Calculated properties

With WC, we obtain for TiAuGa (space group F-43m) a unit cell volume of 218.6 Å³ and a number of formula units Z of 4.

With MACE-MPA-0 (machine-learned potential), we obtain for Cs2Sr2AsBi (space group P4mm) a unit cell volume (6 atoms) of 271.6 Å³ and a volume per atom of 45.27 Å³.

With r²SCAN, we obtain for SrCu2GeS4 (space group I-42m) a unit cell volume of 325.9 Å³ and a number of atoms in the cell of 16.

With GGA-PBEsol, we obtain for ScTaO4 (space group I-4m2) a unit cell volume (12 atoms) of 157.4 Å³.

With r²SCAN, we obtain for LuOs2 (space group Fd-3m) a cell volume V (24 atoms) of 415.4 Å³.

Calculations on ScVSi (space group P4/nmm) with r²SCAN yield a unit cell volume of 99.42 Å³ and a number of formula units Z of 2.

Calculations on Co3OsSb12 (space group R-3) with r²SCAN yield a unit cell volume (hexagonal axes) of 1144 Å³ and a number of atoms in the cell of 48.

Calculations on K4BeP2 (space group R-3m) with PET-OMat-S (machine-learned potential) yield a unit cell volume (hexagonal axes, Z = 3) of 686.9 Å³.

Calculations on WP2 (space group C2/m) with PET-OMAD-S (machine-learned potential) yield a volume of the unit cell of 173.7 Å³ and a number of atoms in the cell of 12.

Calculations on Cu3Si (space group P63/mmc) with r²SCAN yield a volume of the unit cell (8 atoms) of 93.22 Å³.

Calculations on LaYRh4Ge4 (space group P4/mmm) with r²SCAN yield a cell volume (10 atoms) of 180.5 Å³ and a volume per atom of 18.05 Å³.

Calculations on TaNbN2 (space group Cm) with GGA-PBEsol yield a volume of the conventional unit cell of 205.3 Å³ and a number of formula units Z of 4.

With SevenNet-l3i5 (machine-learned potential), we obtain for Au7Ag2 (space group P-31m) a unit cell volume of 162.8 Å³ and a number of formula units Z of 1.

Calculations on chalcopyrite CdSiAs2 with PET-OMat-S+D3(BJ) (machine-learned potential) yield a conventional cell volume (16 atoms) of 381.4 Å³ and a volume per atom of 23.84 Å³.

Calculations on pyrite FeS2 with r²SCAN, at 300 K with vibrations yield a unit-cell volume of 159.4 Å³ and a number of atoms in the cell of 12.

Calculations on CsLuS2 (space group R-3m) with GGA-PBE yield a cell volume V (hexagonal axes, 12 atoms) of 339.6 Å³.

With GGA-PBE, we obtain for TaVSe5 (space group I4mm) a cell volume V of 529.4 Å³ and a number of atoms in the cell of 14.

Calculations on KSi2N3 (space group Cmc21) with r²SCAN+rVV10 yield a conventional cell volume (Z = 4) of 267.1 Å³ and a volume per atom of 11.13 Å³.

Calculations on RaMnS2 (space group Cmcm) with r²SCAN+rVV10 yield a unit-cell volume of 419.2 Å³ and a number of formula units Z of 4.

With GGA-PBEsol, we obtain for FeAsS (space group P21/c) a unit cell volume (Z = 4) of 167.7 Å³.

Calculations on rutile TiO2 (space group P42/mnm) with revPBE yield a unit cell volume of 65.04 Å³, a number of atoms in the cell of 6 and a volume per atom of 10.84 Å³.

Calculations on NaNSiO (space group R3m) with r²SCAN yield a unit cell volume (hexagonal axes) of 196.1 Å³ and a number of atoms in the cell of 12.

Calculations on Nb2S5 (space group C2/m) with vdW-DF3-opt2 yield a cell volume V (Z = 2) of 406.0 Å³ and a volume per atom of 29.00 Å³.

Calculations on BaMg3Ag2 (space group P6/mmm) with PET-OMat-S (machine-learned potential) yield a conventional cell volume (Z = 1) of 156.8 Å³.